PBEsol predicts that AlCu (R-3m) has a lowest optical phonon frequency at Γ (imaginary shown as negative) of 172.6 1/cm, a linear CTE α_avg (300 K) of 17.04 ppm/°C, a linear thermal expansivity normal to the c-axis at 300 K of 20.86 ppm/°C, a linear thermal expansivity along c at 300 K of 9.402 ppm/°C, an average Grüneisen parameter at 300 K of 2.104 and a heat capacity Cp at 300 K of 47.72 J/(mol K). In the lab, AlCu (body-centred orthorhombic) shows a linear thermal expansion coefficient of 11.9 10⁻⁶/K. In the lab, AlCu (C2/m) shows a linear thermal expansion coefficient of 11.9 10⁻⁶/K and a heat capacity of 48.2 J/(mol K) (298 K). PET-OMAD-S (machine-learned potential) predicts that AlB2-type TaB2 has a linear CTE α_avg (300 K) of 7.975 ppm/°C, an average Grüneisen parameter at 300 K of 2.074, a heat capacity Cp at 300 K of 51.00 J/(mol K) and an entropy S at T = 298.15 K of 48.72 J/(mol K). Measurements on it find a linear thermal expansion coefficient of 8.5 10⁻⁶/K, a heat capacity of 11.5 cal/(mol K) and a standard entropy of 44.4 J/(mol K) (298 K). PBEsol, quasi-harmonic to first order, at constant pressure gives Zr6FeAl2 (P-62m) a PBEsol specific heat at constant pressure at 300 K of 219.6 J/(mol K). PET-OMAD-S (machine-learned potential) gives Ga3AlP4 (P-4m2, No. 115) a lowest optical phonon frequency at Γ (imaginary shown as negative) of 81.59 1/cm, a linear CTE α_avg (300 K) of 4.264 ppm/°C, an average Grüneisen parameter at 300 K of 0.571, a heat capacity Cp at 300 K of 173.60 J/(mol K) and an entropy S at T = 298.15 K of 205.76 J/(mol K). r2SCAN, harmonic, at constant volume gives CsRaBiThO6 (F-43m, No. 216) a constant-volume heat capacity at 298 K (r2SCAN, harmonic approximation) of 216 J/(mol K). a learned potential, harmonic, on a structure that the potential relaxed and DFT didn't gives LiPdCu4 (Cmmm, No. 65) a first phononic band gap edge ratio from a machine-learned interatomic potential (upper/lower, 1 when there is no gap) of 1.51, an EZP (ML potential) of 36.6 meV atom⁻¹ and a MLIP vibrational entropy S_vib at 298 K of 183.6 J/(mol K). PET-OMAD-S (machine-learned potential) predicts that KZnSb (P63/mmc, No. 194) has an entropy S at T = 298.15 K of 132.18 J/(mol K). LDA gives cubic BAs (F-43m) a linear CTE α_avg (300 K) of 3.794 ppm/°C, an average Grüneisen parameter at 300 K of 0.798, a heat capacity Cp at 300 K of 34.02 J/(mol K) and an entropy S at T = 298.15 K of 31.12 J/(mol K). When BAs (F-43m) is measured, the linear thermal expansion coefficient is 4.2 10⁻⁶/K (cubic), the Grüneisen parameter is 0.84 (300 K, from expansion and specific heat), the heat capacity is 34 J/(mol K) (zincblende, 300 K) and the standard entropy is 31.5 J/(mol K) (298 K). PBEsol, harmonic, at constant volume predicts that W5SiB2 (I4/mcm, No. 140) has a harmonic lattice specific heat at 298 K computed with the PBEsol functional of 167.2 J/(mol K). PET-OMAD-S (machine-learned potential) gives ZrTiN2 (R-3m, No. 166) a lowest optical phonon frequency at Γ (imaginary shown as negative) of 186.9 1/cm, a linear CTE α_avg (300 K) of 7.686 ppm/°C, a linear thermal expansivity normal to the c-axis at 300 K of 8.093 ppm/°C, a linear thermal expansivity along c at 300 K of 6.873 ppm/°C, an average Grüneisen parameter at 300 K of 1.837 and a heat capacity Cp at 300 K of 78.24 J/(mol K). PET-OMAD, quasi-harmonic to first order, at constant pressure (on a structure that the potential relaxed and DFT didn't) gives MgNb2S4 (Pm, No. 6) a Cp at 300 K (MLIP) of 154.0 J/(mol K). r2SCAN+U, harmonic predicts that cubic perovskite SrFeO3 (Pm-3m, No. 221) has an ω_upper/ω_lower of the lowest-lying phonon gap (r2SCAN+U, 1 if none) of 1, an E_ZPE (r²SCAN+U) of 53.3 meV atom⁻¹ and a r2SCAN+U vibrational entropy S_vib at 298 K of 110.0 J/(mol K). PET-OMat, quasi-harmonic to first order, at constant pressure (on a structure that the potential relaxed and DFT didn't) gives ScAs (Fm-3m, No. 225) a Cp at 300 K (MLIP) of 47.6 J/(mol K). PBEsol gives TiSi3C4 (P3m1) a lowest optical phonon frequency at Γ (imaginary shown as negative) of 106.5 1/cm, a linear CTE α_avg (300 K) of 2.208 ppm/°C, a linear thermal expansivity normal to the c-axis at 300 K of 1.835 ppm/°C, a linear thermal expansivity along c at 300 K of 2.952 ppm/°C, an average Grüneisen parameter at 300 K of 0.599 and a heat capacity Cp at 300 K of 119.28 J/(mol K). PBEsol, harmonic, at constant volume gives NaCo(CO3)2 (R-3, No. 148) a harmonic lattice specific heat at 298 K computed with the PBEsol functional of 150 J/(mol K). PET-OMAD-S (machine-learned potential) gives Ga2AsN (P-4m2, No. 115) an entropy S at T = 298.15 K of 103.64 J/(mol K).